Within DFT-r2SCAN, InAl7N8 (indium aluminum nitride) (Cm) is found to have a ⟨ε_static⟩ of 8.6, an average polar optical phonon energy ħω_po of 105 meV and an average phonon energy ⟨ħω⟩ of 62 meV.